| compound | symmetry | functional | remark | bulk elastic modulus [GPa] |
|---|---|---|---|---|
| Zn3MnSr | Pm-3m | DFT-r2SCAN | not the ground state | 42 |